DFT results

At the MACE-MPA-0+D3(BJ) (machine-learned potential) level, Ag1 Br2 Rb1 (P4/nmm) shows a wavenumber of the lowest-lying optical phonon at the Brillouin zone centre (negative if imaginary) of 18.30 cm-1.
At the HSE06 level, YIrIn (C2/m) shows a wavenumber of the lowest-lying optical phonon at the Brillouin zone centre (negative if imaginary) of 69.51 cm-1.
At the HSE06 level, NiAs-type SnCu ((0001)-plane biaxial strain: -1%) shows a wavenumber of the lowest-lying optical phonon at the Brillouin zone centre (negative if imaginary) of 103.6 cm-1.
At the r2SCAN level, Al3 As6 Ga2 In1 (P3m1) (+4.5% biaxial strain in (0001), no Poisson relaxation) shows a wavenumber of the lowest-lying optical phonon at the Brillouin zone centre (negative if imaginary) of 36.98 cm-1.
According to r²SCAN+D3(BJ)-ATM, Ca4 Po3 Te1 (Pm-3m) ((001)-plane biaxial strain: +3.6%) has a wavenumber of the lowest-lying optical phonon at the Brillouin zone centre (negative if imaginary) of 41.92 cm-1, a relative permittivity εr (electronic contribution, averaged over directions) of 6.439 and a static refractive index n(0) averaged over directions of 2.538.
According to r²SCAN+D3(BJ), Na2SrOsO6 (Fm-3m) has a wavenumber of the lowest-lying optical phonon at the Brillouin zone centre (negative if imaginary) of -154.3 cm-1 and an extraordinary minus ordinary refractive index of 0.000.
At the PBEsol level, ordered Mg0.5Cd0.5SnPAs (P1) (uniaxially strained by +1.5% along [100]) shows a wavenumber of the lowest-lying optical phonon at the Brillouin zone centre (negative if imaginary) of 55.20 cm-1.
At the PBEsol level, Ga4 Lu1 Ti2 (I4/mmm) (uniaxially strained by +2.4% along [001]) shows a wavenumber of the lowest-lying optical phonon at the Brillouin zone centre (negative if imaginary) of 71.18 cm-1.
According to PBEsol, Bi1 Li1 Rb2 (Cmcm) has a wavenumber of the lowest-lying optical phonon at the Brillouin zone centre (negative if imaginary) of 39.50 cm-1.
At the AM05 level, CrB-type vanadium monoboride (Cmcm) ((100)-plane biaxial strain: +2.4%) shows a wavenumber of the lowest-lying optical phonon at the Brillouin zone centre (negative if imaginary) of 282.5 cm-1.
According to GFN1-xTB (tight binding), ordered Al0.6Ga0.4P0.2As0.8 (Imm2) has a wavenumber of the lowest-lying optical phonon at the Brillouin zone centre (negative if imaginary) of 54.58 cm-1.
According to PET-OMat-S (machine-learned potential), Mo2 Ni1 Pt1 (Pmm2) has a wavenumber of the lowest-lying optical phonon at the Brillouin zone centre (negative if imaginary) of 100.8 cm-1.
According to r²SCAN+rVV10, As2 Ge2 Te5 (P-3m1) has a wavenumber of the lowest-lying optical phonon at the Brillouin zone centre (negative if imaginary) of -75.01 cm-1.
According to PBEsol, chalcopyrite copper gallium disulfide has a wavenumber of the lowest-lying optical phonon at the Brillouin zone centre (negative if imaginary) of 83.63 cm-1.
At the GAM level, I1 In1 O6 Sr1 (P312) (lattice fixed to that of RaInO6I) shows a wavenumber of the lowest-lying optical phonon at the Brillouin zone centre (negative if imaginary) of 67.21 cm-1, a relative permittivity εr (electronic contribution, averaged over directions) of 3.256 and a static refractive index n(0) averaged over directions of 1.804.
According to MACE-MPA-0+D3(BJ) (machine-learned potential), SrRuTeO6 (P312) (-2.4% uniaxial strain along [0001], other dimensions held) has a wavenumber of the lowest-lying optical phonon at the Brillouin zone centre (negative if imaginary) of 128.1 cm-1.
At the MACE-MPA-0 (machine-learned potential) level, In5 Zn1 (Pmma) shows a wavenumber of the lowest-lying optical phonon at the Brillouin zone centre (negative if imaginary) of 13.44 cm-1.
At the PET-OMAD-S (machine-learned potential) level, ordered CuIn0.5Ga0.5S2 (I-4) ([110] axis strained by +1.5%, remaining dimensions unchanged) shows a wavenumber of the lowest-lying optical phonon at the Brillouin zone centre (negative if imaginary) of 68.72 cm-1.
According to HSE06, Al1 Ni2 Ta1 (Fm-3m) ((001)-plane biaxial strain: +0.5%) has a wavenumber of the lowest-lying optical phonon at the Brillouin zone centre (negative if imaginary) of 131.1 cm-1.
At the HSE06 level, Al2 Cs2 P2 S1 (C2/m) ((001)-plane biaxial strain: -1%) shows a wavenumber of the lowest-lying optical phonon at the Brillouin zone centre (negative if imaginary) of 49.50 cm-1.
At the HSE06 level, Ru3 V2 (I4/mmm) shows a wavenumber of the lowest-lying optical phonon at the Brillouin zone centre (negative if imaginary) of 97.57 cm-1.
At the PET-OMat-S (machine-learned potential) level, Ge2 La2 Se1 (R-3m) (+0.75% [0001]/[11-20] shear strain) shows a wavenumber of the lowest-lying optical phonon at the Brillouin zone centre (negative if imaginary) of 84.13 cm-1.
At the PET-OMAD-S (machine-learned potential) level, O2 S1 Sr1 Zr1 (P4mm) shows a wavenumber of the lowest-lying optical phonon at the Brillouin zone centre (negative if imaginary) of 141.1 cm-1, an average lattice thermal conductivity at room temperature of 11.90 W m⁻¹ K⁻¹, an in-plane (⊥ c) lattice thermal conductivity at room temperature of 14.10 W m⁻¹ K⁻¹, a c-axis lattice thermal conductivity at room temperature of 7.494 W m⁻¹ K⁻¹ and an isotropic average of the lattice thermal conductivity tensor at room temperature in the absence of isotopic disorder of 12.01 W m⁻¹ K⁻¹.
At the PET-OMat-S (machine-learned potential) level, Eu4PtPd (C2/m) shows a wavenumber of the lowest-lying optical phonon at the Brillouin zone centre (negative if imaginary) of 31.32 cm-1.